DFT results

According to r2SCAN+rVV10, In2Rb3I5 (#12) has an E_above_hull of 35 meV/atom, a cohesive energy of 2.71 eV/atom, a mass per unit volume of 4.09 g/cc and an E_form (SOC) of -1.185 eV/atom.

At the WC level, NiPd3Fe2 (#12) shows a magnetic moment per atom of 1.28 Bohr magnetons per atom.

At the r2SCAN with HSE06 band edges level, interstitial hydrogen (H_i) in ZrInCuSe3 (#63) shows a transition level (+/-) above Ev of 0.32 eV and a transition level (+/-) below Ec of 0.46 eV.

According to DFT (r2SCAN), TaCa2Si6N11 (#100) has a formation energy per atom of -1.26 eV/atom.

At the HSE06 + spin-orbit coupling level, valence-band holes in AlZnSbTe (#160) shows a 900 K Seebeck coefficient when doped to 1e+18 carriers per cubic centimeter of 591 uV/K, a 900 K Seebeck coefficient when doped to 1e+19 carriers per cubic centimeter of 395 uV/K, a 900 K Seebeck coefficient when doped to 1e+20 carriers per cubic centimeter of 212 uV/K and a 900 K Seebeck coefficient when doped to 1e+21 carriers per cubic centimeter of 79 uV/K.

At the DFT (r2SCAN) level, AuTi6Sb (#200) shows a calculated band gap with SOC of 0.00 eV.

According to r2SCAN+rVV10, Cs2GeI2Cl4 (#139) has an avg. Bader charge (Cs) of 0.86 e, an avg. Bader charge (Ge) of 1.59 e, an avg. Bader charge (I) of -0.39 e and an avg. Bader charge (Cl) of -0.63 e.

According to DFT (r2SCAN), Hf4LaN6 (#63) has a reflectance (λ = 450 nm) of 24 %, a reflectance (λ = 550 nm) of 18 %, a reflectance (λ = 633 nm) of 14 % and a reflectance (λ = 650 nm) of 13 %.

According to DFT (r2SCAN), Al4GaAg (#11) has a reflectance (λ = 450 nm) of 83 %, a reflectance (λ = 550 nm) of 83 %, a reflectance (λ = 633 nm) of 85 % and a reflectance (λ = 650 nm) of 85 %.

At the DFT (r2SCAN) level, CuAu-ordered Ga2AsP (P-4m2) shows a hole polaron coupling constant α of 0.18 and an electron polaron coupling constant α of 0.17.

At the r2SCAN, against HSE06's band edges level, palladium on the aluminum site (Pd_Al) in AlGa3N4 (#6) shows a donor depth below Ec of 2.75 eV, an acceptor ionisation energy (EA − EV) of 2.28 eV and an ionization energy of the deepest defect level, measured from the nearer band edge of 1.44 eV.

At the hybrid DFT (HSE06) level, Mn2Fr3I8 (#166) shows a magnitude of the largest Mn magnetic moment within atomic spheres of 4.40 μB.

According to r2SCAN with HSE06 band edges, RhIn on top of SiGe(100) (remark: this method failed its lab check) has a Schottky barrier height for electrons of 0.77 eV and a Schottky barrier height for holes of 0.27 eV.

According to DFT (PBEsol), GaInCa2N2 (#99) has a lowest zone-center optical phonon frequency (negative if imaginary) of 105.2 1/cm.

At the DFT (r2SCAN) level, Cr substituting for W in HfWRuC (P-6m2) (1 in 8) shows a N(E) within ~0.4 eV of EF of 0.542 states/eV per atom.

According to r2SCAN+rVV10, Ni2GaTe3 (P-3m1) has an occupied Te 5s band centre relative to EF of -11.85 eV, a Te 5p orbital occupancy per atom of 4.1 and an occupied Te 5p band centre relative to EF of -3.71 eV.

According to r2SCAN+rVV10 with HSE06 band edges, La2BiO2(101)/Rb2O(111), lattice match 2 (remark: this method failed a lab check: a barrier's change between two metals on one substrate) has a Schottky barrier height for electrons of 0.986 eV and a Schottky barrier height for holes of 1.76 eV.

According to DFT (r2SCAN), PdTi2N (#160) has a density of states at the Fermi energy of 0.75 per eV per atom.

At the DFT (r2SCAN) level, LaY15O24 (C2) (remark: signs depend on the cell's orientation) shows a d34 coefficient of 0.2 pC/N and a d36 coefficient of 0.0 pC/N.

At the HSE06 + spin-orbit coupling level, the In0.125Al0.875As/In0.375Ga0.625As0.25P0.75 interface grown on AlAs(001) shows a CBO (In0.375Ga0.625As0.25P0.75 − In0.125Al0.875As) of -0.095 eV, a VBO (In0.125Al0.875As − In0.375Ga0.625As0.25P0.75) of -0.118 eV, a calculated bandgap of In0.125Al0.875As of 1.890 eV and a calculated bandgap of In0.375Ga0.625As0.25P0.75 of 1.677 eV.

According to DFT (r2SCAN), Ba3Cu2P4 (C2/m) has a σ_abs/V for a small spherical nanoparticle in water at λ = 400–700 nm of 14 μm²/μm³ and a σ_abs/V for a small spherical nanoparticle in water at λ = 700–1350 nm of 8.8 μm²/μm³.

According to r2SCAN+U+rVV10, MnBaTeO6 (#149) has a formation energy per atom of -2.04 eV/atom.

At the r2SCAN+D3(BJ) level, PtNb2S6 (P1) shows a formation energy per atom of -0.94 eV/atom.

At the HSE06@PBE level, chalcopyrite lithium aluminum telluride (at the lattice parameters of LiGaTe2) shows a calculated band gap of 2.97 eV.